Task: estimate the HSE06 hybrid DFT result for a Li substitutional on Ga paired with an As substitutional on N (Li<sub>Ga</sub>–As<sub>N</sub>) in GaN (remark: As_N–Li_Ga can rearrange into a lower defect).
Answer: E(+/0) - E<sub>VBM</sub> 1.12 eV, E<sub>CBM</sub> - E(+/0) 2.08 eV, E(0/−) - E<sub>VBM</sub> 1.33 eV, E<sub>CBM</sub> - E(0/−) 1.87 eV, E(−/2−) - E<sub>VBM</sub> 2.15 eV and E<sub>CBM</sub> - E(−/2−) 1.05 eV

Q: What does r²SCAN+rVV10 with HSE06 band edges give for a F substitutional on Se (F<sub>Se</sub>) in ZnIn<sub>2</sub>TeSe<sub>3</sub> (P1) (1a site at (0.65, 0.62, 0.75))?
A: The E(+/−) - E<sub>VBM</sub> is 1.02 eV and the E<sub>CBM</sub> - E(+/−) is 0.63 eV.

Q: What does r²SCAN with HSE06 band edges give for a N substitutional on Sb (N<sub>Sb</sub>) in half-Heusler ScPdSb (F-43m) (remark: further charges may be stable)?
A: The E(−/2−) - E<sub>VBM</sub> is 0.22 eV and the E<sub>CBM</sub> - E(−/2−) is 0.25 eV.

Q: What does DD-RSH-CAM give for Li on Ca's site in γ-Ca2SiO4 (Pnma) (site 4a at 0 0 0) (remark: further charges may be stable)?
A: The E(0/−) - E<sub>VBM</sub> is 2.70 eV and the E<sub>CBM</sub> - E(0/−) is 5.47 eV.

Task: estimate the r2SCAN meta-GGA result for an Ag interstitial (Ag<sub>i</sub>) in a-Nb<sub>2</sub>O<sub>5</sub> (avg. over sites) (remark: the same calculation in HSE06 failed its lab check; a learned potential made the glass; only 2 of 6 sites gave a value).
Answer: E(0/−) - E<sub>VBM</sub> 3.20 eV and E(+/−) - E<sub>VBM</sub> 3.19 eV

Task: estimate the r2SCAN meta-GGA result for a Si vacancy paired with a Ga substitutional on Si (V<sub>Si</sub>–Ga<sub>Si</sub>) in 4H-SiC (P6<sub>3</sub>mc) (remark: Ga_Si–v_Si(+1) can rearrange into a lower defect; Ga_Si–v_Si(0) can rearrange into a lower defect; Ga_Si–v_Si can rearrange into a lower defect; at or just beyond a band edge in HSE06).
Answer: E(+/0) - E<sub>VBM</sub> -0.28 eV

Task: estimate the HSE06 hybrid DFT result for a native Ti interstitial (Ti<sub>i</sub>) in Zr<sub>5</sub>Ti<sub>7</sub>O<sub>24</sub> (Pc).
Answer: E(4+/2+) - E<sub>VBM</sub> 3.58 eV, E<sub>CBM</sub> - E(4+/2+) 1.26 eV, E(2+/+) - E<sub>VBM</sub> 4.01 eV and E<sub>CBM</sub> - E(2+/+) 0.83 eV

Task: estimate the r²SCAN+rVV10 with HSE06 band edges result for I on Te's site in KLaTe2 (R-3m).
Answer: E(+/0) - E<sub>VBM</sub> 2.14 eV and E<sub>CBM</sub> - E(+/0) 0.06 eV

Task: estimate the DD-RSH-CAM result for an O vacancy (V<sub>O</sub>) in calcite-type ScBO<sub>3</sub> (remark: further charges may be stable).
Answer: E(2+/+) - E<sub>VBM</sub> 4.82 eV, E<sub>CBM</sub> - E(2+/+) 3.56 eV, E(+/0) - E<sub>VBM</sub> 4.87 eV, E<sub>CBM</sub> - E(+/0) 3.51 eV, E(0/−) - E<sub>VBM</sub> 7.37 eV and E<sub>CBM</sub> - E(0/−) 1.01 eV

Q: What does HSE06 hybrid DFT give for an Al substitutional on Zn (Al<sub>Zn</sub>) in LaZnPO (P4/nmm) (remark: further charges may be stable)?
A: The E(+/0) - E<sub>VBM</sub> is 1.43 eV and the E<sub>CBM</sub> - E(+/0) is 0.00 eV.

Q: What does HSE06 hybrid DFT give for a Ce substitutional on Hf (Ce<sub>Hf</sub>) in a-HfO<sub>2</sub> (avg. over sites) (remark: this method failed its lab check; a learned potential made the glass; the carrier often lies away from the defect)?
A: The E(+/0) - E<sub>VBM</sub> is 0.88 eV and the E<sub>CBM</sub> - E(+/0) is 4.74 eV.

Task: estimate the HSE06 hybrid DFT result for a native Te interstitial (Te<sub>i</sub>) in ordered ZnTe<sub>0.8</sub>S<sub>0.2</sub> (Imm2).
Answer: E(+/0) - E<sub>VBM</sub> 0.01 eV and E<sub>CBM</sub> - E(+/0) 1.96 eV